Simulation summary

At the r²SCAN with HSE06 band edges level, the point defect V_O in Bi3 Ga5 O12 (Ia-3d) (remark: further charges may be stable) shows a zero phonon line (hole capture at charge +1) of 2.29 eV, a relaxation energy (hole capture at charge +1) of 1.45 eV, a mean phonon energy (hole capture at charge +1) of 34 meV, a lower bound on the Huang Rhys factor (hole capture at charge +1) of 42.7, a classical barrier to nonradiative capture (hole capture at charge +1) of 0.12 eV and an emission peak if radiative (hole capture at charge +1) of 0.83 eV.
At the r²SCAN with HSE06 band edges level, Zr vacancy in Hf3ZrO8 (P-1) (remark: further charges may be stable) shows a zero phonon line (electron capture at charge -3) of 3.44 eV, a relaxation energy (electron capture at charge -3) of 1.46 eV, a mean phonon energy (electron capture at charge -3) of 56 meV, a lower bound on the Huang Rhys factor (electron capture at charge -3) of 26.2, a classical barrier to nonradiative capture (electron capture at charge -3) of 0.67 eV and an emission peak if radiative (electron capture at charge -3) of 1.98 eV.
According to r²SCAN+rVV10 with HSE06 band edges, As on S's site in MgPSeS2 (C2/m) has a zero phonon line (electron capture at charge 0) of 1.76 eV, a relaxation energy (electron capture at charge 0) of 0.41 eV, a mean phonon energy (electron capture at charge 0) of 40 meV, a lower bound on the Huang Rhys factor (electron capture at charge 0) of 10.3 and an emission peak if radiative (electron capture at charge 0) of 1.35 eV.
At the r²SCAN with HSE06 band edges level, the point defect O_i in Ba1 C2 Mg1 O6 (R-3) (remark: further charges may be stable) shows a zero phonon line (electron capture at charge 0) of 3.65 eV and a relaxation energy (electron capture at charge 0) of 4.16 eV.
According to r²SCAN with HSE06 band edges, the point defect Nd_Sr in melilite-type Sr2ZnSi2O7 (remark: further charges may be stable) has a zero phonon line (hole capture at charge 0) of 5.16 eV, a relaxation energy (hole capture at charge 0) of 1.09 eV, a mean phonon energy (hole capture at charge 0) of 60 meV, a lower bound on the Huang Rhys factor (hole capture at charge 0) of 18.1, a classical barrier to nonradiative capture (hole capture at charge 0) of 3.79 eV and an emission peak if radiative (hole capture at charge 0) of 4.07 eV.
At the r²SCAN with HSE06 band edges level, the point defect V_O in barium tetragermanate-type BaSi4O9 (P321) (at (x, y, z) = (0.11, 0.79, 0.33), Wyckoff 6g) shows a zero phonon line (hole capture at charge -1) of 5.98 eV, a relaxation energy (hole capture at charge -1) of 1.52 eV, a mean phonon energy (hole capture at charge -1) of 71 meV, a lower bound on the Huang Rhys factor (hole capture at charge -1) of 21.3, a classical barrier to nonradiative capture (hole capture at charge -1) of 3.26 eV and an emission peak if radiative (hole capture at charge -1) of 4.45 eV.
At the r²SCAN with HSE06 band edges level, C on O's site in BaAg2O2 (I41/amd) shows a zero phonon line (hole capture at charge 0) of 1.54 eV, a relaxation energy (hole capture at charge 0) of 0.42 eV, a mean phonon energy (hole capture at charge 0) of 60 meV, a classical barrier to nonradiative capture (hole capture at charge 0) of 0.76 eV, an emission peak if radiative (hole capture at charge 0) of 1.12 eV and an emission width at 300 K (hole capture at charge 0) of 0.41 eV.
According to r²SCAN with HSE06 band edges, the point defect H_i in ordered AgAlSe0.5S1.5 (C2) has a zero phonon line (electron capture at charge 0) of 1.48 eV, a relaxation energy (electron capture at charge 0) of 1.11 eV, a mean phonon energy (electron capture at charge 0) of 29 meV, a lower bound on the Huang Rhys factor (electron capture at charge 0) of 38.7 and a classical barrier to nonradiative capture (electron capture at charge 0) of 0.03 eV.